| Formula | Symmetry | System | Method | Calculated bandgap energy [eV] |
|---|---|---|---|---|
| triclinic CdGaAlSe<sub>3</sub>Te | #1 | on the lattice of CdInAlSe3Te | HSE | 2.35 |
| tetragonal HfZr<sub>2</sub>Al | #123 | - | HSE | 0.00 |
| orthorhombic CdSnBrCl<sub>3</sub> | #63 | - | r2SCAN+rVV10 | 2.66 |
| rhombohedral Li<sub>7</sub>TaO<sub>6</sub> | #146 | - | GW (G0W0 from r2SCAN) | 7.00 |
| Zr3S3Se2Te | Cm | +1.5% biaxial strain in the (001) plane | r2SCAN+D3(BJ) | 0.42 |
| SnSb4O12 | I4/mmm | - | r²SCAN | 1.55 |
| monoclinic C<sub>12</sub>H<sub>12</sub>S<sub>4</sub> | #14 | at 0.5 GPa | HSE06+D3(BJ) | 2.32 |
| monoclinic TaOI<sub>2</sub> | #12 | - | HSE | 1.68 |